Calculated properties

According to r²SCAN with HSE06 band edges, Li on Cd's site in Cu2CdSiS4 (Pmn21) (in the growth that favours it most) has a formation energy (E<sub>F</sub> = E<sub>g</sub>/2) of -0.22 eV.
According to AMSET (on r²SCAN's bands), tetragonal LiMgCdAlTe<sub>4</sub> (I-4, no. 82) (light: 450, lifetime: 1, gap: HSE06, bands: semilocal) has an electron mobility in the cell of 186.8 cm²/(V s) and a hole drift mobility in the PV cell of 30.3 cm²/(V s).
At the LDA level, rhombohedral CdAlBiS (R3m, no. 160) shows a G<sub>H</sub> of 20.67 GPa, a Young's modulus (Voigt–Reuss–Hill average) of 54.87 GPa, an elastic constant C<sub>11</sub> of 85.73 GPa, an elastic constant C<sub>12</sub> of 39.48 GPa, an elastic constant C<sub>13</sub> of 32.46 GPa and an elastic constant C<sub>33</sub> of 95.85 GPa.
At the r²SCAN+rVV10 level, trigonal Zr<sub>3</sub>IBr<sub>7</sub> (P3m1, no. 156) shows an EFG V<sub>zz</sub> (Zr) of -4.21 ×10²¹ V/m², a η of the EFG at Zr of 0.02, an absolute value of the nuclear quadrupole coupling constant of zirconium of 17.9 MHz, a frequency of the uppermost Zr NQR line of 5.38 MHz, an EFG V<sub>zz</sub> (I) of 11.3 ×10²¹ V/m² and a η of the EFG at I of 0.00.